crystal; symmetry; functional; G [GPa]; Young modulus [GPa]; Poisson's ratio; crystal density [g/cc]; bulk modulus B [GPa]; A^U
O6 Sr3 W1; C2/m; r2SCAN meta-GGA; 37.9; 102; 0.35; 6.06; 113; 4.8